Simulation summary

At the r2SCAN+rVV10 level, orthorhombic BaAgSn2S4 (space group Cmcm) shows a Vzz at the Ag nucleus of -5.76 ×10²¹ V/m², a η of the EFG at Ag of 0.60, a Vzz at the Ba nucleus of -5.25 ×10²¹ V/m², a η of the EFG at Ba of 0.78, a Ba quadrupolar coupling constant CQ (absolute value) of 30.0 MHz and a Ba NQR frequency ν_NQR (highest line) of 16.4 MHz.
According to DFT (r2SCAN), tetragonal Hf2FeIr2CuGa2 (space group P-4m2) has a Vzz at the Cu nucleus of -0.16 ×10²¹ V/m², a η of the EFG at Cu of 0.00, a Cu quadrupolar coupling constant CQ (absolute value) of 0.836 MHz, a Cu NQR frequency ν_NQR (highest line) of 0.418 MHz, a Vzz at the Ga nucleus of -1.19 ×10²¹ V/m² and a η of the EFG at Ga of 0.63.